Calculated properties

skippenite (Bi2Se2Te) (R-3m) was studied in PET-OMat-S+D3(BJ) (machine-learned potential), where its volume of the unit cell (hexagonal axes) equals 451.9 Å³, its number of atoms in the cell equals 15 and its volume per atom equals 30.13 Å³.

ordered Mg0.5Zn0.5O (R3m, no. 160) was studied in rigid-ion Morse (force field), where its volume of the unit cell (hexagonal axes, 12 atoms) equals 142.6 Å³ and its volume per atom equals 11.88 Å³.